DFT results

At the r2SCAN level, tetragonal Ru5Hf4Si (P4/mmm) shows a net magnetic moment of 0.00 μB/formula unit.
At the r2SCAN level, monoclinic FeBaN3 (C2/m) shows a total magnetic moment of 0.00 μB/formula unit.